DFT results

| crystal | symmetry | method | remark | result |
|---|---|---|---|---|
| Cs$_3$Ag$_2$AuCl$_6$ (cesium silver gold chloride) | C2/m | LDA | - | unit cell volume 1037 Å³; number of formula units Z 2 |
| NaCa$_3$N (sodium calcium nitride) | R3m | r2SCAN | - | unit cell volume (hexagonal axes) 446.7 Å³; number of formula units Z 3; volume per atom 29.78 Å³ |
| Bi4As2S3 | P-3m1 | r2SCAN+rVV10 | - | unit cell volume (Z = 1) 237.4 Å³ |
| YSeS | P4/nmm | vdW-DF3-opt2 | - | unit cell volume 125.9 Å³; number of formula units Z 2 |
| LiCuIn4P2S4 | Pmn21 | PET-OMat-S (machine-learned potential) | - | unit cell volume (Z = 2) 569.6 Å³ |
| rhombohedral bismuth iron oxide | R3c | PET-OMat-S (machine-learned potential) | not the ground state | unit cell volume (hexagonal axes, Z = 6) 388.1 Å³ |
| PtSeTe | P3m1 | PBE | - | unit cell volume (Z = 1) 72.55 Å³; volume per atom 24.18 Å³ |
| AgCd$_2$GaS$_4$ (silver cadmium gallium sulfide) | I$\bar{4}$2m | HSE06 | - | unit cell volume 378.1 Å³; number of formula units Z 2; volume per atom 23.63 Å³ |
| AgGaSO | I2$_1$2$_1$2$_1$ | HSE06 | - | unit cell volume 280.2 Å³; number of formula units Z 4; volume per atom 17.51 Å³ |
| PrZn$_3$WN$_5$ (praseodymium zinc tungsten nitride) | P2$_1$ | r2SCAN | - | unit cell volume (80 atoms) 1081 Å³ |
| Sr$_2$SiGeO$_6$ | Fm$\bar{3}$m | MS0 | - | unit cell volume 419.4 Å³; number of formula units Z 4; volume per atom 10.48 Å³ |
| KNaMgF4 | I4mm | PBEsol | - | unit cell volume 192.4 Å³; number of atoms in the cell 14 |